Computed values

Hole carriers in barium yttrium niobate in #87 was studied in HSE06 with spin–orbit coupling, where its maximum S²σ/τ at 300 K equals 35 ×10¹⁰ W/(m K² s), its maximum S²σ/τ at 600 K equals 58 ×10¹⁰ W/(m K² s) and its maximum S²σ/τ at 900 K equals 68 ×10¹⁰ W/(m K² s).
Conduction-band electrons in AgIn2AsTe2 in I-4m2 was studied in r²SCAN with spin–orbit coupling (remark: The undoped crystal's own electrons and holes change the coefficient by 10 μV/K or more up to 10¹⁸ per cm³ at 600 K and up to 10¹⁹ at 900 K, and the second set's often at heavier doping and lower temperature too. Those values hang on the gap, and on giving electrons and holes the same relaxation time. r2SCAN usually makes a gap too narrow. HSE06 gives these bands a gap of 0.34 eV), where its maximum S²σ/τ at 300 K for abs(S) ≥ 100 μV/K equals 0.43 ×10¹⁰ W/(m K² s) and its maximum S²σ/τ at 600 K for abs(S) ≥ 100 μV/K equals 1.5 ×10¹⁰ W/(m K² s).
Within HSE06 with spin–orbit coupling, hole carriers in β-tridymite silicon dioxide is found to have a maximum S²σ/τ at 300 K of 37 ×10¹⁰ W/(m K² s), a maximum S²σ/τ at 600 K of 58 ×10¹⁰ W/(m K² s) and a maximum S²σ/τ at 900 K of 67 ×10¹⁰ W/(m K² s).
CB electrons in CdK$_2$P$_2$O$_7$ in #15 was studied in r²SCAN with spin–orbit coupling, where its maximum S²σ/τ at 300 K equals 3.0 ×10¹⁰ W/(m K² s), its maximum S²σ/τ at 600 K equals 8.3 ×10¹⁰ W/(m K² s) and its maximum S²σ/τ at 900 K equals 14 ×10¹⁰ W/(m K² s).